{"compound": "InxGa1−xAs (x = 0.125)–GaAs1−xPx (x = 0.0625) heterointerface grown on In0.0625Al0.9375As(001)", "method": "HSE06 + SOC", "electron barrier from the first layer into the second [eV]": 0.173, "hole barrier from the first layer into the second [eV]": 0.018, "calculated first layer's gap [eV]": 1.059, "calculated second layer's gap [eV]": 1.249}
{"compound": "trigonal BaCdAl4O8", "space_group": "P-31m", "method": "HSE06", "calculated band gap [eV]": 5.38}